[r2SCAN+rVV10] Mn2PtS6 [C2/m]: rms displacement at 298 K (Mn, a) = 0.093 Å, rms displacement at 298 K (Mn, b) = 0.075 Å, rms displacement at 298 K (Mn, c) = 0.092 Å, rms displacement at 298 K (Pt, a) = 0.086 Å, rms displacement at 298 K (Pt, b) = 0.062 Å, rms displacement at 298 K (Pt, c) = 0.078 Å
[r2SCAN+rVV10] Ni₆P₂S(213̄1) surface [P6̄2m], nonmagnetic calculation: surface energy = 0.97 J/m²
[r²SCAN] Rh2AuAl [P4/mmm]: electrons per atom (filled shells, Rh 4d) = 8.5, band centre from the Fermi level (filled shells, Rh 4d) = -2.29 eV, electrons per atom (filled shells, Au 5d) = 9.7, band centre from the Fermi level (filled shells, Au 5d) = -4.14 eV, electrons per atom (filled shells, Al 3p) = 2.0, band centre from the Fermi level (filled shells, Al 3p) = -4.13 eV
[r²SCAN] ZrAsO₄F [C2/m], calculated at 600 K: frequency below which heat is carried (50%) = 71 cm-1, frequency below which heat is carried (90%) = 371 cm-1
[r²SCAN] HoIrSi3 [I4mm]: unscreened plasma energy of free electrons = 4.25 eV, least unscreened plasma energy over polarisations = 4.20 eV, lowest plasmon = 18.98 eV, sunlight absorbed by an opaque piece = 44 %, daylight through a 10 nm film = 21 %, width of hyperbolic range = 0.00 eV
[r2SCAN+U] CoCu₂O₄ [Fd3̄m]: magnetisation = 0.17 T, spin polarisation at Fermi level = 12 %
[GGA-PBEsol] ZnZr₂ScN [P4/mmm]: bulk modulus = 141 GPa
[r²SCAN] PdCa₂K₃O₆ [C2/m]: formation energy = -1.79 eV per atom
[r²SCAN] MgSrH₄ [Cmc2₁]: computed band gap = 3.20 eV
[r2SCAN+rVV10] glassy Sc₂O₃-doped HfO₂ (9.9 mol% Sc₂O₃) (remark: a learned potential made the glass): electronic dielectric constant = 4.29, static dielectric constant = 20.4
[AM05] CrAu₂O₂ [P3̄m1], (0001) in-plane biaxial strain of -0.5% (remark: doubtful: the k-mesh, or the interpolation on it, may be too coarse): magnetic moment = 0.54 μB per atom
[r²SCAN] Mn₅Sc₁₂C₁₅ [P6̄2m]: states at the Fermi level per eV per atom of its element (Sc 3d) = 0.44, states at the Fermi level per eV per atom of its element (Mn 3d) = 0.73, states at the Fermi level per eV per atom of its element (C 2p) = 0.15
[r²SCAN] Al₃Cu₆PdLa₂ [P2/m]: mean Bader basin volume (La) = 21.2 Å³, mean Bader basin volume (Pd) = 21.5 Å³, mean Bader basin volume (Cu) = 16.5 Å³, mean Bader basin volume (Al) = 12.7 Å³
[r²SCAN] α-CdP₂O₆: electron mass (along c) = 0.51 m_e, electron mass (along b) = 0.54 m_e, electron mass (along a) = 0.55 m_e
[r²SCAN] IrCr₅ [Cmmm]: plasma frequency = 3.01 eV, rms Fermi velocity = 2.71 ×10⁵ m/s, resistivity times mean free path = 17.0 ×10⁻¹⁶ Ω m², lowest plasma frequency = 2.68 eV, highest plasma frequency = 3.16 eV, resistivity times mean free path along best axis = 15.7 ×10⁻¹⁶ Ω m²
[r2SCAN+rVV10] GaZnAgTe₃ [Cm]: magnetic moment = 0.00 μB per atom
[HISS] ZnMg₄S₂Se₃ [Imm2], +1.5% (001) biaxial strain, out-of-plane dimension fixed: computed smallest direct gap = 3.948 eV
[r²SCAN] NaN₂HO₆ [C2/c]: energy above hull = 25 meV/atom, cohesive energy = 3.71 eV/atom, density = 2.17 g/cm³
[SevenNet-0 (machine-learned potential)] Hg₂Mg₄Se₂TeS₃ [C2]: lowest optical phonon at the zone centre (negative if imaginary) = 22.41 cm⁻¹
[r²SCAN] SnMn₅ [Cmmm]: electrons per atom (filled shells, Mn 3d) = 5.6, band centre from the Fermi level (filled shells, Mn 3d) = -3.46 eV, electrons per atom (filled shells, Sn 5s) = 1.6, band centre from the Fermi level (filled shells, Sn 5s) = -8.23 eV, electrons per atom (filled shells, Sn 5p) = 3.7, band centre from the Fermi level (filled shells, Sn 5p) = -3.55 eV
[BLYP] ZnMg₂O₃, (001) surface slab, parent-cubic {100} orientation, thickness of about 13 Å, with replacement of the outermost zinc by cadmium: computed smallest direct gap = 1.187 eV
[GGA-PBEsol] AlGa₃P₃N [Pm]: shear modulus (Hill average) = 56.88 GPa, Young's modulus (Hill average) = 143.5 GPa, highest zone-centre vibration of the computed cell = 522.7 cm⁻¹, energy of mixing from Ga3AlP4 and Ga3AlN4 in the Pm structure = 112.7 meV/atom, Poisson's ratio (Hill average) = 0.262, Vickers hardness (empirical estimate) = 8.589 GPa
[r²SCAN] Sc2Au2Zn15 [R-3m]: wavelength (dip in reflectance) = 600 nm, reflectance (dip in reflectance) = 54 %
[r²SCAN] In₁₁Sr₃(011) surface [Immm], terminated by In over In and Sr: work function = 3.59 eV
[r2SCAN+rVV10 with HSE06 band edges] Th₃N₄(0001)/ZnSe(111)B heterojunction, lattice match 2: valence offset (film less substrate) = 0.936 eV, conduction offset (film less substrate) = 0.830 eV
[r2SCAN+rVV10 with HSE06 band edges] Cu2CdGeTe4 [I-42m], F on Te's site, in the growth that favours it most: formation energy with Fermi level at valence band top (charge -1) = 2.17 eV
[r2SCAN with the gap of HSE06, with independent particles] SnSi₄Se₆S₄ [I4̄]: film's extinction coefficient k at 193 nm = 1.27, film's refractive index n at 193 nm = 2.31
[r2SCAN+rVV10 shifted to the HSE06 gap] C₁₂H₉BrO [Cc]: onset of direct absorption at 1 per μm = 4.47 eV, computed onset above band gap = 0.11 eV, onset of direct absorption at 10 per μm = 4.61 eV, direct absorption at 589 nm = 0.00 per μm, efficiency of an ideal solar cell 0.5 μm thick by direct absorption = 0.0 %
[r²SCAN] ZrVGe [I4/mmm], (103) surface, ending in half a plane of V over Ge: work function = 4.14 eV
[r²SCAN] Ga₅NAs₄ [Imm2]: lattice constant a = 3.852 Å, lattice constant b = 19.36 Å, lattice constant c = 5.375 Å
[PBEsol+U] EuLi₂SiO₄ [P3₁21]: strongest infrared line = 873 cm-1, strongest infrared line's intensity = 677 km/mol, total infrared intensity = 4554 km/mol, highest polar longitudinal frequency = 946 cm-1
[HSE] glassy Ti₀.₃₃₃₃O₀.₆₆₆₇, platinum in an interstitial position (remark: this method failed its lab check; a learned potential made the glass; the carrier often lies away from the defect): standard deviation over sites of the transition level above valence band (0/-1) = 0.09 eV